Simulation summary

crystal & space group & system & theory & remark & result \\
\hline
FrTlMnCl$_4$ & P2$_1$/m & - & r2SCAN+U+rVV10 & - & largest on-site spin moment (sphere-integrated) 4.28 Bohr magnetons \\
amorphous Ta$_{0.67}$Hf$_{0.33}$O$_{2.33}$ & - & - & r2SCAN+rVV10 & a learned potential made the glass & amorphous limit of thermal conductivity (Cahill–Pohl) at 300 K 0.77 W m⁻¹ K⁻¹; Cahill–Pohl κ$_{min}$(T → ∞) 0.83 W m⁻¹ K⁻¹; longitudinal speed of sound 4.06 km s⁻¹; S-wave velocity 2.22 km s⁻¹ \\
Sr$_3$Mo$_2$N$_6$ & Imm2 & electrons as charge carriers & HSE06 + spin-orbit coupling & - & absolute Seebeck coefficient S(T = 300 K) at doping level N = 1e+18 cm⁻³ -515 μV/K; absolute Seebeck coefficient S(T = 300 K) at doping level N = 1e+19 cm⁻³ -317 μV/K; absolute Seebeck coefficient S(T = 300 K) at doping level N = 1e+20 cm⁻³ -127 μV/K; absolute Seebeck coefficient S(T = 300 K) at doping level N = 1e+21 cm⁻³ -40 μV/K \\
Ba$_2$AsSe$_3$Br & Pnma & Ge-on-As substitution & r2SCAN+rVV10 with HSE06 band edges & - & unpaired electron number in the q = +1 state 0.00; unpaired electron number in the q = 0 state 1; unpaired electron number in the q = -1 state 0.00 \\